Calculated properties

When La2Pt2Al in Immm is calculated with DFT (PBEsol), the unit cell volume (10 atoms) is 223.2 Å³ and the volume per atom is 22.32 Å³.

When Sr3IrC3P2N in Pm is calculated with SevenNet-l3i5 (machine-learned potential), the unit cell volume (20 atoms) is 455.4 Å³.

We ran PET-OMat-S (machine-learned potential) on RbVBr6 (rubidium vanadium bromide) in C2/m and found that its unit cell volume (Z = 2) is 592.8 Å³.

We ran DFT (PBEsol) on the Ti-Ru-Al compound Ti5Ru6Al in Immm and found that its unit cell volume (Z = 2) is 335.3 Å³.

We ran r²SCAN+rVV10 on Ag5TiS4 (silver titanium sulfide) in P-1 and found that its unit cell volume is 384.8 Å³, its number of atoms in the cell is 20 and its volume per atom is 19.24 Å³.

We ran DFT (r2SCAN) on CsGaH4 (cesium gallium hydride) in Imm2 and found that its unit cell volume is 248.4 Å³ and its number of atoms in the cell is 12.

When Ba2TiMoO6 (barium titanium molybdenum oxide) in P4/mmm is calculated with DFT (PBE), the unit cell volume (10 atoms) is 134.1 Å³ and the volume per atom is 13.41 Å³.

When Sn2MnTe4 (tin manganese telluride) in C2/m is calculated with DFT (r2SCAN), the unit cell volume (Z = 2) is 432.0 Å³.

We ran DFT (r2SCAN) on Sc2MgN (scandium magnesium nitride) in R-3m and found that its unit cell volume (hexagonal axes, Z = 9) is 636.5 Å³.

When VMnGaC (vanadium manganese gallium carbide) in P6_3mc is calculated with DFT (PBEsol), the unit cell volume (Z = 2) is 89.70 Å³ and the volume per atom is 11.21 Å³.

When CuMnS2 (copper manganese sulfide) in Pnma is calculated with DFT (r2SCAN), the unit cell volume is 280.2 Å³ and the number of atoms in the cell is 16.

We ran MACE-MPA-0 (machine-learned potential) on the Pt-Ag compound Pt3Ag in R-3m and found that its unit cell volume (hexagonal axes) is 190.6 Å³, its number of atoms in the cell is 12 and its volume per atom is 15.89 Å³.